Calculated properties

With BEEF-vdW, we obtain for Ba4Ag3Ge20 (space group #223) a volume of the conventional unit cell of 1371 Å³ and a number of formula units Z of 2.
With r2SCAN+rVV10, we obtain for MgCd2Y3Au2Ag (space group #40) a volume of the conventional unit cell of 804.1 Å³ and a number of formula units Z of 4.